Calculated properties

Compound & Space group & Method & Anisotropic Eliashberg T_c (r2SCAN, with any spin-orbit correction) [K] \\
\hline
Ti2GeSi3 & C2221 & anisotropic Eliashberg theory in r2SCAN & 0.0 \\
TiCu5 & F-43m & anisotropic Eliashberg theory in r2SCAN & 7.7 \\